Simulation summary

Within r2SCAN+rVV10, Fd-3m ZnGa2O4(110) on Pm-3m NiAl(110) (remark: an idealized interface; this method failed its lab check) is found to have a reciprocal of the relaxed-ion interface capacitance per unit area of 0.1 m²/F and a relaxed-ion equivalent oxide thickness change ΔEOT of 0.0 Å.